Calculated properties

CoCuAu8 (Cmmm) | EAM (force field) (remark: not the ground state) | cell volume V: 317.0 Å³ | number of atoms in the cell: 20
orthorhombic lithium iron nitride (Pmna, #53) | DFT-r2SCAN | unit cell volume (24 atoms): 219.4 Å³
tetragonal CdCoLa2Mg (P4/mmm, #123) | mBEEF | conventional cell volume: 134.1 Å³ | number of formula units Z: 1 | volume per atom: 26.82 Å³
Sr8Fe8O23 (I4/mmm) | r²SCAN+U | unit cell volume: 920.4 Å³ | number of formula units Z: 2
trigonal Fe2CdMgS5 (P3m1, #156) | DFT-r2SCAN | unit cell volume: 185.8 Å³ | number of formula units Z: 1
omega-titanium | DFT-PBE | cell volume: 51.43 Å³ | number of atoms in the cell: 3
high-temperature clinoenstatite (magnesium metasilicate) (C2/c, #15) | PET-OMAD-S (machine-learned potential) | volume of the unit cell: 434.1 Å³ | number of formula units Z: 8
Pd8Al (I4/mmm) | DFT-PBEsol | unit-cell volume: 259.8 Å³ | number of atoms in the cell: 18
cubic InCsCl3 (Fm-3m, #225) | SevenNet-0 (machine-learned potential) | unit cell volume (40 atoms): 1405 Å³
CuAu-type GaInAs2 | DFT (LDA) | unit-cell volume: 98.79 Å³ | number of atoms in the cell: 4
cubic Zn12Fe (Im-3, #204) | r²SCAN+rVV10 | conventional cell volume: 371.4 Å³ | number of atoms in the cell: 26
half-Heusler lanthanum platinum bismuthide | DFT-r2SCAN | unit-cell volume (12 atoms): 333.5 Å³
rhombohedral NiTiSi4 (R-3m, #166) | DFT-PBEsol | cell volume V (hexagonal axes, Z = 3): 260.0 Å³
LiFeP (P4/nmm) | DFT-r2SCAN | unit cell volume (Z = 2): 78.68 Å³ | volume per atom: 13.11 Å³
orthorhombic perovskite BTO | DFT-r2SCAN | cell volume: 130.2 Å³ | number of formula units Z: 2 | volume per atom: 13.02 Å³
rhombohedral BaNa4As2 (R-3m, #166) | PBEsol+D3(BJ) | conventional cell volume (hexagonal axes, Z = 3): 524.2 Å³
trigonal Bi3Sc9CN2 (P-3m1, #164) | DFT-HSE06 | volume of the conventional unit cell (Z = 1): 273.6 Å³
CsInF3 (Fm-3m) | DFT-r2SCAN | volume of the conventional unit cell (Z = 8): 828.0 Å³ | volume per atom: 20.70 Å³
orthorhombic Ti3SrBa2O9 (Cmmm, #65) | rigid-ion Morse (force field) | unit cell volume: 377.2 Å³ | number of formula units Z: 2
orthorhombic stannous oxide (Pbca, #61) | r²SCAN+rVV10 | unit cell volume (16 atoms): 304.2 Å³
orthorhombic SnZr3 (Pmmn, #59) | DFT-r2SCAN | unit cell volume: 179.4 Å³ | number of formula units Z: 2 | volume per atom: 22.43 Å³
tetragonal CuHfGeSi (P4/nmm, #129) | r²SCAN+SOC | unit cell volume (Z = 2): 124.8 Å³ | volume per atom: 15.60 Å³
hexagonal Ir6WMn (P-6m2, #187) | DFT-PBEsol (remark: not the ground state) | cell volume V: 111.4 Å³ | number of formula units Z: 1
monoclinic CdSbBr (P2_1/m, #11) | DFT (LDA) (remark: doubtful: this method may have relaxed the cell to another structure than the given one) | unit cell volume (6 atoms): 175.3 Å³
cubic Fe4HfSc (F-43m, #216) | DFT-r2SCAN | conventional cell volume (24 atoms): 347.8 Å³
monoclinic La7GeP5 (C2/m, #12) | r²SCAN+rVV10 | unit cell volume (Z = 4): 1557 Å³
tetragonal InLa2Te (P4/mmm, #123) | PET-OMat-S (machine-learned potential) | unit cell volume: 139.6 Å³ | number of atoms in the cell: 4 | volume per atom: 34.90 Å³
RbCr2SbSe2 (P-6m2) | r²SCAN+rVV10 | unit cell volume: 142.7 Å³ | number of formula units Z: 1
tetragonal Ag2MgCa3 (P4/mmm, #123) | DFT-HSE06 | unit cell volume (Z = 1): 169.1 Å³
rhombohedral HfMgAs2 (R-3m, #166) | DFT-PBE | cell volume (hexagonal axes): 252.4 Å³ | number of atoms in the cell: 12
tetragonal ReNb8 (I4/mmm, #139) | DFT-r2SCAN | cell volume V: 315.9 Å³ | number of atoms in the cell: 18
orthorhombic BiMnO4 (Cmmm, #65) | DFT-PBEsol | cell volume: 143.5 Å³ | number of formula units Z: 2 | volume per atom: 11.96 Å³